First-principles data

r2SCAN+rVV10 gives Hf4Al3 (P6/mmm) a volume per atom of 18.9 Å³/atom. MACE-MPA-0 (machine-learned potential) gives tetragonal MgCu<sub>4</sub>P<sub>2</sub> (P4<sub>2</sub>/mnm) a volume per atom of 13.8 Å³/atom. LDA predicts that rhombohedral Cd<sub>3</sub>ZnSTe<sub>3</sub> (R3m) has a volume per atom of 29.6 Å³/atom. HSE06 predicts that trigonal Al<sub>3</sub>PAs<sub>2</sub> (P3m1) has a volume per atom of 22.0 Å³/atom. r2SCAN predicts that orthorhombic Ca<sub>4</sub>Ir<sub>2</sub>RuPtN<sub>4</sub> (Fmmm) has a volume per atom of 16.6 Å³/atom. r2SCAN+rVV10 predicts that trigonal La<sub>3</sub>SeI<sub>7</sub> (P3m1) has a volume per atom of 44.9 Å³/atom. r2SCAN predicts that tetragonal Li<sub>3</sub>MgPt<sub>2</sub>H<sub>12</sub> (P-4m2) has a volume per atom of 8.1 Å³/atom. r2SCAN gives trigonal KSc<sub>2</sub>Hf<sub>3</sub>B<sub>8</sub>O<sub>2</sub> (P-3m1) a volume per atom of 10.9 Å³/atom.